First-principles data

| compound | space group | method | result |
|---|---|---|---|
| Sc₂CuSn₆ | Cmmm | r²SCAN | imaginary dielectric function ε_2 (interband only) at 3 eV 16; imaginary dielectric function ε_2 (interband only) at 5 eV 8.0 |
| La₃Au₂Zn₂Si₄ | Immm | r²SCAN | imaginary dielectric function ε_2 (interband only) at 0.5 eV 30; imaginary dielectric function ε_2 (interband only) at 0.75 eV 30; imaginary dielectric function ε_2 (interband only) at 1 eV 22; imaginary dielectric function ε_2 (interband only) at 1.25 eV 22; imaginary dielectric function ε_2 (interband only) at 1.5 eV 20; imaginary dielectric function ε_2 (interband only) at 2 eV 21 |
| Mg₂In₈Bi | P4/mmm | r²SCAN | imaginary dielectric function ε_2 (interband only) at 0.5 eV 167; imaginary dielectric function ε_2 (interband only) at 0.75 eV 109; imaginary dielectric function ε_2 (interband only) at 1 eV 86; imaginary dielectric function ε_2 (interband only) at 1.25 eV 55; imaginary dielectric function ε_2 (interband only) at 1.5 eV 38; imaginary dielectric function ε_2 (interband only) at 2 eV 19 |
| Y3Mg3ZnGa2 | P-62m | r²SCAN | imaginary dielectric function ε_2 (interband only) at 0.5 eV 38; imaginary dielectric function ε_2 (interband only) at 0.75 eV 34; imaginary dielectric function ε_2 (interband only) at 1 eV 39; imaginary dielectric function ε_2 (interband only) at 1.25 eV 33; imaginary dielectric function ε_2 (interband only) at 1.5 eV 30; imaginary dielectric function ε_2 (interband only) at 2 eV 25 |
| Ca₃Zn₂P₄ | C2/m | r²SCAN | imaginary dielectric function ε_2 (interband only) at 3 eV 10; imaginary dielectric function ε_2 (interband only) at 5 eV 12 |
| Ca2Pt4Al3Sn | P-4m2 | r²SCAN | imaginary dielectric function ε_2 (interband only) at 0.5 eV 96; imaginary dielectric function ε_2 (interband only) at 0.75 eV 49; imaginary dielectric function ε_2 (interband only) at 1 eV 35; imaginary dielectric function ε_2 (interband only) at 1.25 eV 32; imaginary dielectric function ε_2 (interband only) at 1.5 eV 20; imaginary dielectric function ε_2 (interband only) at 2 eV 13 |
| Pd3Pb | Pm-3m | r²SCAN | imaginary dielectric function ε_2 (interband only) at 0.5 eV 32; imaginary dielectric function ε_2 (interband only) at 0.75 eV 36; imaginary dielectric function ε_2 (interband only) at 1 eV 36; imaginary dielectric function ε_2 (interband only) at 1.25 eV 45; imaginary dielectric function ε_2 (interband only) at 1.5 eV 70; imaginary dielectric function ε_2 (interband only) at 2 eV 34 |
| WCrAl | P3m1 | r²SCAN | imaginary dielectric function ε_2 (interband only) at 3 eV 21; imaginary dielectric function ε_2 (interband only) at 5 eV 12 |
| Ir₂PtZn₆ | P6/mmm | r²SCAN | imaginary dielectric function ε_2 (interband only) at 3 eV 6.9; imaginary dielectric function ε_2 (interband only) at 5 eV 12 |
| SrIrPdGaSn | P4/nmm | r²SCAN | imaginary dielectric function ε_2 (interband only) at 0.5 eV 70; imaginary dielectric function ε_2 (interband only) at 0.75 eV 46; imaginary dielectric function ε_2 (interband only) at 1 eV 24; imaginary dielectric function ε_2 (interband only) at 1.25 eV 22; imaginary dielectric function ε_2 (interband only) at 1.5 eV 17; imaginary dielectric function ε_2 (interband only) at 2 eV 15 |
| IrPd₂Sn₄ | R3̄m | r²SCAN | imaginary dielectric function ε_2 (interband only) at 3 eV 14; imaginary dielectric function ε_2 (interband only) at 5 eV 7.9 |
| V₂MoMn | Fm3̄m | r²SCAN | imaginary dielectric function ε_2 (interband only) at 3 eV 29; imaginary dielectric function ε_2 (interband only) at 5 eV 13 |